PBEsol+DMFT gives PtCo3 [Pm-3m] a maximum long-time d-shell magnetic moment in the paramagnetic phase of 0.903 Bohr magnetons, a maximum instantaneous local moment of a d shell of 1.670 Bohr magnetons and a quasiparticle mass enhancement 1/Z of 2.357.
PBEsol+DMFT predicts that 2H delafossite CuAlO₂ ((10-10) biaxial strain, ε = +1.5%) has a maximum long-time d-shell magnetic moment in the paramagnetic phase of 0.008 Bohr magnetons and a maximum instantaneous local moment of a d shell of 0.354 Bohr magnetons.
PBEsol+DMFT gives RhAgCu₅Al [Pmm2] ([010], [001] shear strain component = +3.38%) a maximum long-time d-shell magnetic moment in the paramagnetic phase of 0.098 Bohr magnetons, a maximum instantaneous local moment of a d shell of 1.117 Bohr magnetons and a quasiparticle mass enhancement 1/Z of 1.087.
PBEsol+DMFT gives FeRu₃Al₄ [P4/mmm] a maximum long-time d-shell magnetic moment in the paramagnetic phase of 1.622 Bohr magnetons, a maximum instantaneous local moment of a d shell of 2.170 Bohr magnetons and a quasiparticle mass enhancement 1/Z of 2.641.